First-principles data

As1 Ge1 La1 Ni2 in P4/nmm, #129 by DFT (r2SCAN) → free-carrier plasma energy without interband screening 4.39 eV, lowest of the three principal unscreened plasma energies 3.68 eV, lowest-energy plasmon 15.51 eV, solar absorptance of an opaque sample 47 %, visible light transmittance of a 10 nm film 34 %, width of the hyperbolic frequency range 0.00 eV
Si3 Y2 Zn2 in Cmcm, #63 by DFT (r2SCAN) → free-carrier plasma energy without interband screening 2.26 eV, lowest of the three principal unscreened plasma energies 1.99 eV, lowest-energy plasmon 15.43 eV, solar absorptance of an opaque sample 40 %, visible light transmittance of a 10 nm film 22 %, width of the hyperbolic frequency range 0.00 eV
SrAg3Co4O12 in Im-3 by r2SCAN+U → free-carrier plasma energy without interband screening 2.90 eV, solar absorptance of an opaque sample 62 %, visible light transmittance of a 10 nm film 40 %, mean interband ε″ (800–2500 nm) 11
Cu4 Ga2 Sc3 in C2/m, #12 by DFT (r2SCAN) → free-carrier plasma energy without interband screening 4.23 eV, lowest of the three principal unscreened plasma energies 3.49 eV, lowest-energy plasmon 13.54 eV, localised surface plasmon Q factor (−ε_1/ε_2) for 633 nm light 0.66, solar absorptance of an opaque sample 39 %, visible light transmittance of a 10 nm film 41 %
Ga1 Hf2 Ru5 Si2 in P4/mbm, #127 by DFT (r2SCAN) → free-carrier plasma energy without interband screening 2.65 eV, lowest of the three principal unscreened plasma energies 1.79 eV, lowest-energy plasmon 21.30 eV, solar absorptance of an opaque sample 51 %, visible light transmittance of a 10 nm film 21 %, width of the hyperbolic frequency range 0.00 eV
Al2 Ni6 Tm3 in Im-3m, #229 by DFT (r2SCAN) → free-carrier plasma energy without interband screening 2.41 eV, lowest-energy plasmon 14.67 eV, localised surface plasmon Q factor (−ε_1/ε_2) for 633 nm light 0.26, solar absorptance of an opaque sample 39 %, visible light transmittance of a 10 nm film 21 %, mean interband ε″ (800–2500 nm) 45
Cu2 Zn15 Zr2 in R-3m, #166 by DFT (r2SCAN) → free-carrier plasma energy without interband screening 4.01 eV, lowest of the three principal unscreened plasma energies 3.96 eV, lowest-energy plasmon 13.56 eV, solar absorptance of an opaque sample 41 %, visible light transmittance of a 10 nm film 24 %, width of the hyperbolic frequency range 0.00 eV
B2 Hf1 Mg2 Rh5 in P4/mbm, #127 by DFT (r2SCAN) → free-carrier plasma energy without interband screening 3.41 eV, lowest of the three principal unscreened plasma energies 2.95 eV, lowest-energy plasmon 16.73 eV, solar absorptance of an opaque sample 45 %, visible light transmittance of a 10 nm film 28 %, width of the hyperbolic frequency range 0.00 eV
Fe2 O9 Sr3 Y1 in P-3m1, #164 by r2SCAN+U → free-carrier plasma energy without interband screening 2.23 eV, solar absorptance of an opaque sample 74 %, visible light transmittance of a 10 nm film 75 %, width of the hyperbolic frequency range 0.00 eV, mean interband ε″ (800–2500 nm) 5.0
Al4 Pt1 Sr2 Zn3 in P-4m2, #115 by DFT (r2SCAN) → free-carrier plasma energy without interband screening 5.34 eV, lowest of the three principal unscreened plasma energies 4.20 eV, lowest-energy plasmon 12.53 eV, localised surface plasmon Q factor (−ε_1/ε_2) for 633 nm light 0.43, solar absorptance of an opaque sample 35 %, visible light transmittance of a 10 nm film 29 %
Al1 Ga6 Mg12 in R-3, #148 by DFT (r2SCAN) → free-carrier plasma energy without interband screening 5.37 eV, lowest-energy plasmon 12.62 eV, localised surface plasmon Q factor (−ε_1/ε_2) for 633 nm light 1.6, solar absorptance of an opaque sample 15 %, visible light transmittance of a 10 nm film 14 %, width of the hyperbolic frequency range 0.00 eV
FeCo2Pt in I4/mmm by DFT (r2SCAN) → free-carrier plasma energy without interband screening 6.31 eV, lowest of the three principal unscreened plasma energies 6.09 eV, localised surface plasmon Q factor (−ε_1/ε_2) for 633 nm light 0.37, solar absorptance of an opaque sample 32 %, visible light transmittance of a 10 nm film 18 %, width of the hyperbolic frequency range 0.00 eV
CaRhSn in P4/nmm by DFT (r2SCAN) → free-carrier plasma energy without interband screening 3.58 eV, lowest of the three principal unscreened plasma energies 3.29 eV, lowest-energy plasmon 12.23 eV, localised surface plasmon Q factor (−ε_1/ε_2) for 633 nm light 0.04, solar absorptance of an opaque sample 49 %, visible light transmittance of a 10 nm film 32 %
Ag1 La4 Ni2 in Cmcm, #63 by DFT (r2SCAN) → free-carrier plasma energy without interband screening 2.44 eV, lowest of the three principal unscreened plasma energies 1.97 eV, lowest-energy plasmon 11.20 eV, localised surface plasmon Q factor (−ε_1/ε_2) for 633 nm light 0.41, solar absorptance of an opaque sample 37 %, visible light transmittance of a 10 nm film 33 %
Co1 Ni1 Pd2 in P4/mmm, #123 by DFT (r2SCAN) → free-carrier plasma energy without interband screening 6.67 eV, lowest of the three principal unscreened plasma energies 6.32 eV, localised surface plasmon Q factor (−ε_1/ε_2) for 633 nm light 0.74, solar absorptance of an opaque sample 28 %, visible light transmittance of a 10 nm film 21 %, width of the hyperbolic frequency range 0.00 eV
Al1 Ca1 Ni1 in Pbcm, #57 by DFT (r2SCAN) → free-carrier plasma energy without interband screening 3.47 eV, lowest of the three principal unscreened plasma energies 2.21 eV, lowest-energy plasmon 12.64 eV, localised surface plasmon Q factor (−ε_1/ε_2) for 633 nm light 0.30, solar absorptance of an opaque sample 41 %, visible light transmittance of a 10 nm film 30 %
Cr1 Mn1 Si1 V1 in F-43m, #216 by DFT (r2SCAN) → free-carrier plasma energy without interband screening 3.02 eV, lowest-energy plasmon 21.31 eV, solar absorptance of an opaque sample 49 %, visible light transmittance of a 10 nm film 15 %, mean interband ε″ (800–2500 nm) 13
Ag5 Al4 Ga2 in C2/m, #12 by DFT (r2SCAN) → free-carrier plasma energy without interband screening 5.11 eV, lowest of the three principal unscreened plasma energies 4.55 eV, lowest-energy plasmon 11.09 eV, localised surface plasmon Q factor (−ε_1/ε_2) for 633 nm light 0.86, solar absorptance of an opaque sample 25 %, visible light transmittance of a 10 nm film 16 %
Al8 Au4 Ca1 Si1 in I4/mmm, #139 by DFT (r2SCAN) → free-carrier plasma energy without interband screening 4.43 eV, lowest of the three principal unscreened plasma energies 3.05 eV, lowest-energy plasmon 15.32 eV, solar absorptance of an opaque sample 38 %, visible light transmittance of a 10 nm film 43 %, width of the hyperbolic frequency range 0.00 eV
Nb1 Rh1 Ta2 in Ama2, #40 by DFT (r2SCAN) → free-carrier plasma energy without interband screening 3.74 eV, lowest-energy plasmon 10.41 eV, localised surface plasmon Q factor (−ε_1/ε_2) for 633 nm light 0.10, solar absorptance of an opaque sample 34 %, visible light transmittance of a 10 nm film 10 %, width of the hyperbolic frequency range 0.00 eV
Fe2 Mn1 V3 in P4/mmm, #123 by DFT (r2SCAN) → free-carrier plasma energy without interband screening 4.45 eV, lowest of the three principal unscreened plasma energies 4.19 eV, lowest-energy plasmon 15.71 eV, solar absorptance of an opaque sample 43 %, visible light transmittance of a 10 nm film 24 %, width of the hyperbolic frequency range 0.00 eV
ScNiRuZn in Pmmm by DFT (r2SCAN) → free-carrier plasma energy without interband screening 4.51 eV, lowest of the three principal unscreened plasma energies 3.95 eV, lowest-energy plasmon 13.97 eV, localised surface plasmon Q factor (−ε_1/ε_2) for 633 nm light 0.05, solar absorptance of an opaque sample 44 %, visible light transmittance of a 10 nm film 21 %
La6Sn2CO in Fm-3m by DFT (r2SCAN) → free-carrier plasma energy without interband screening 3.40 eV, lowest-energy plasmon 8.93 eV, solar absorptance of an opaque sample 51 %, visible light transmittance of a 10 nm film 29 %, mean interband ε″ (800–2500 nm) 18
MgRh2Ga3 in Cmmm by DFT (r2SCAN) → free-carrier plasma energy without interband screening 5.92 eV, lowest of the three principal unscreened plasma energies 5.32 eV, lowest-energy plasmon 14.36 eV, localised surface plasmon Q factor (−ε_1/ε_2) for 633 nm light 0.69, solar absorptance of an opaque sample 40 %, visible light transmittance of a 10 nm film 57 %
Ca1 Cu1 Ga5 in P4/mmm, #123 by DFT (r2SCAN) → free-carrier plasma energy without interband screening 6.91 eV, lowest of the three principal unscreened plasma energies 5.79 eV, lowest-energy plasmon 13.69 eV, localised surface plasmon Q factor (−ε_1/ε_2) for 633 nm light 0.66, solar absorptance of an opaque sample 23 %, visible light transmittance of a 10 nm film 14 %
Ga5 Mg1 in P-62m, #189 by DFT (r2SCAN) → free-carrier plasma energy without interband screening 10.29 eV, lowest of the three principal unscreened plasma energies 10.01 eV, lowest-energy plasmon 13.50 eV, localised surface plasmon Q factor (−ε_1/ε_2) for 633 nm light 3.4, solar absorptance of an opaque sample 7 %, visible light transmittance of a 10 nm film 10 %
Sb1 Sn1 Zr6 in Amm2, #38 by DFT (r2SCAN) → free-carrier plasma energy without interband screening 2.83 eV, lowest of the three principal unscreened plasma energies 2.38 eV, lowest-energy plasmon 16.60 eV, solar absorptance of an opaque sample 43 %, visible light transmittance of a 10 nm film 22 %, width of the hyperbolic frequency range 0.00 eV
Cu2O3 (copper(III) oxide) in Cmmm, #65 by DFT (r2SCAN) → free-carrier plasma energy without interband screening 2.31 eV, lowest of the three principal unscreened plasma energies 1.14 eV, lowest-energy plasmon 5.32 eV, solar absorptance of an opaque sample 52 %, visible light transmittance of a 10 nm film 34 %, width of the hyperbolic frequency range 0.28 eV
Bi1 Sc4 Te3 in Cmmm, #65 by r2SCAN+rVV10 → free-carrier plasma energy without interband screening 4.18 eV, lowest-energy plasmon 16.77 eV, solar absorptance of an opaque sample 57 %, visible light transmittance of a 10 nm film 52 %, width of the hyperbolic frequency range 0.00 eV, mean interband ε″ (800–2500 nm) 5.4
VFe6Si in P4/mmm by DFT (r2SCAN) → free-carrier plasma energy without interband screening 4.05 eV, lowest of the three principal unscreened plasma energies 3.53 eV, lowest-energy plasmon 17.86 eV, solar absorptance of an opaque sample 39 %, visible light transmittance of a 10 nm film 16 %, width of the hyperbolic frequency range 0.00 eV
In1 Ni2 Ti2 in P4_2/mnm, #136 by DFT (r2SCAN) → free-carrier plasma energy without interband screening 3.03 eV, lowest of the three principal unscreened plasma energies 2.18 eV, lowest-energy plasmon 14.73 eV, localised surface plasmon Q factor (−ε_1/ε_2) for 633 nm light 0.14, solar absorptance of an opaque sample 41 %, visible light transmittance of a 10 nm film 19 %
TaV2Sn in P4/mmm by DFT (r2SCAN) → free-carrier plasma energy without interband screening 3.12 eV, lowest of the three principal unscreened plasma energies 3.01 eV, lowest-energy plasmon 18.65 eV, solar absorptance of an opaque sample 45 %, visible light transmittance of a 10 nm film 17 %, width of the hyperbolic frequency range 0.00 eV